Hf2TiSSe5 [P3m1]
functional: rVV10
lowest optical-branch frequency at the BZ center (negative for an imaginary mode): 19.10 cm^-1

YRe2Ga2C [P4/mmm, tetragonal]
functional: r2SCAN meta-GGA
lowest optical-branch frequency at the BZ center (negative for an imaginary mode): 90.58 cm^-1